First-principles data

r2SCAN run on karrooite (Ti2MgO5) in #63, temperature: 300 K finished: frequency below which heat is carried (50%) = 76 cm-1, frequency below which heat is carried (90%) = 256 cm-1